First-principles data

Compound  Space group  Theory  Constant-volume specific heat (Cv, 298 K) [kJ/(kg K)]
La3NiGaS7 (lanthanum nickel gallium sulfide)  No. 173  DFT (r2SCAN)  0.359